DFT results

Task: estimate the r2SCAN+rVV10 result for Hf2ZrRu3Co3Al3 in Imm2.
Answer: HfRuCoAl–ZrRuCoAl mixing energy (F-43m endmembers as reference) 0.344 meV/atom